First-principles data

Pb5SSe2Te2 (Imm2); DFT (r2SCAN); unit-cell volume 621.9 Å³; number of formula units Z 2
GaB$_{2}$ (P6/mmm, no. 191); DFT (PBEsol); volume of the conventional unit cell (3 atoms) 27.79 Å³
vacancy-ordered double perovskite Cs$_{2}$TiCl$_{6}$; SevenNet-l3i5 (machine-learned potential); cell volume V (Z = 4) 1186 Å³
SrSiVBiO$_{8}$ (P3, no. 143); LDA+U; cell volume V 152.1 Å³; number of formula units Z 1
Al4As2PSb (Pm); GFN1-xTB (tight binding); volume of the conventional unit cell 178.2 Å³; number of atoms in the cell 8
Pb$_{4}$Sn$_{3}$S$_{5}$Se$_{2}$ (R3m, no. 160); DFT (PBE); conventional cell volume (hexagonal axes, 42 atoms) 1134 Å³
ZrSiSe (P4/nmm, no. 129); rev-vdW-DF2; unit cell volume (Z = 2) 110.8 Å³
CuAl$_{3}$P$_{2}$Te$_{2}$ (P$\bar{4}$m2, no. 115); DFT (r2SCAN); conventional cell volume 189.4 Å³; number of formula units Z 1